Computed values

| Formula | Symmetry | Theory | Remark | Result |
|---|---|---|---|---|
| Ca2Al2O5 | Ima2 | r2SCAN+rVV10 | - | net magnetisation 0.00 μB per formula unit |
| tetragonal NbLa₂Ba₂As₅ | I4/mmm | r²SCAN | - | magnetic moment 0.00 μB/formula unit |
| cubic potassium hexabromoselenate(IV) | Fm-3m | r2SCAN+rVV10 | - | total spin moment 0.00 μB per formula unit |
| trigonal SnFe₅ | P-3m1 | WC | - | total spin moment 11.65 μB/formula unit |
| CaZn15Ta8N24 | P1 | r2SCANh | - | total magnetic moment 0.00 μB/formula unit |
| trigonal MnNaTe₂ | P-3m1 | r²SCAN | the magnetic order is undecided | net magnetic moment 4.0 μB per formula unit |
| monoclinic ScCoCu₂O₅ | P2₁ | r2SCAN+U | - | net magnetic moment 0.00 μB/formula unit |
| trigonal Pd₃Li₂O₇ | P3 | r²SCAN | - | total spin moment 0.00 μB per formula unit |
| orthorhombic CrO₅P | Pnma | r2SCAN+rVV10 | - | magnetic moment 0.00 μB/formula unit |
| tetragonal Fe₂YMg₂ | I4/mmm | GGA-PBEsol | another spin order may be lower | magnetic moment 3.23 μB per formula unit |
| rhombohedral Ti₂SrB₂O₇ | R32 | GGA-PBE | another spin order may be lower | net moment 2.00 μB/formula unit |
| cubic GaCu₂Mn | Fm-3m | OFR2 | - | magnetic moment 3.65 μB per formula unit |
| Cu7Co | Fm-3m | r²SCAN | not the ground state | total magnetic moment 1.82 μB per formula unit |
| tetragonal SnPb₂In₈ | I4/mmm | r²SCAN | - | magnetic moment 0.00 μB per formula unit |
| tetragonal Ni₃Co | I4/mmm | HSE06 | doubtful: the cell isn't fully relaxed | magnetic moment per formula unit 4.69 μB |
| orthorhombic Cu₄YSi₂ | Cmmm | r²SCAN | - | net moment 0.00 μB/formula unit |
| cubic SnIn₃ | Pm-3m | GGA-PBEsol | - | magnetic moment 0.00 μB/formula unit |
| rhombohedral Sn₃Bi₂Se₆ | R-3m | r²SCAN | - | net magnetisation per formula unit 0.00 μ_B |
| BaHgCrF4 | P4/nmm | r2SCAN+U | - | net moment 0.00 μB/formula unit |
| LaCo3Pd2 | Cmmm | GGA-PBEsol | another spin order may be lower | net magnetic moment 4.63 μB per formula unit |
| hexagonal In₃Ag₂PdLa₃ | P-62m | GGA-PBEsol | - | net magnetic moment 0.00 μB per formula unit |
| Fe5TiO9 | P3c1 | r²SCAN | - | magnetic moment 0.00 μB/formula unit |
| orthorhombic MnInScSe₃ | Cmcm | GGA-PBEsol | not the ground state | net magnetic moment 4.67 μB/formula unit |
| monoclinic monostrontium ruthenate | C2/c | r²SCAN | - | magnetic moment per formula unit 2.0 μB |